According to HSE, KFeNbSe3 (space group P21/m) has a theoretical bandgap energy of 0.68 eV.
At the r²SCAN level, TlPdYb (space group P-62m, #189) shows a K_0 of 74 GPa.
According to r2SCAN+U, Cu3Ti2Ru2O12 (space group Pn-3) has a net magnetic moment μ of 0.16 μB per atom.
At the revTPSS level, alpha-VIr (space group Cmmm) (remark: doubtful: the average over energy may be far from the value at the Fermi level itself, and can even change the other way) shows an average DOS within approximately ±0.2 eV of the Fermi level of 0.607 states/eV per atom.
According to r2SCAN+U+rVV10 shifted to the HSE06 gap, MnCs3I5 (space group I4/mcm, #140) has an E_onset (direct absorption, α = 1/μm) of 4.40 eV, a theoretical E_onset − E_g of 0.23 eV, an E_onset (direct absorption, α = 10/μm) of 5.07 eV, a coefficient of direct absorption for 589 nm light of 0.00 per μm and an ideal solar conversion efficiency of a 0.5 micron thick PV cell without phonon-assisted absorption of 0.0 %.
According to r²SCAN, GaMnCoSe4 (space group P4_122, #91) has a magnitude of C_Q(Mn) of 5.60 MHz, a position of the highest-frequency peak in the manganese NQR spectrum of 1.60 MHz, an electric field gradient V_zz at Ga of 0.72 ×10²¹ V/m², an EFG asymmetry (Ga) of 0.54, a magnitude of C_Q(Ga) of 2.97 MHz and a position of the highest-frequency peak in the gallium NQR spectrum of 1.56 MHz.
At the r2SCAN+rVV10 level, the LaMg3(111)/Ta2C(0001) interface shows an interfacial work of separation of 2.95 J m⁻², a minimum distance across the interface d_min of 2.89 Å and a ΔΦ (LaMg3 relative to Ta2C) of -1.38 eV.
According to r2SCAN+rVV10, OsNaH2Br8 (space group C2/m, #12) has a net magnetic moment μ of 0.00 μB per atom.